We ran r²SCAN on cubic Laves phase YCo2 and found that its total spin moment is 1.97 μB/formula unit.
We ran r2SCAN+rVV10 on GaZr4Se8 (R-3m) and found that its total spin moment is 0.00 μB/formula unit.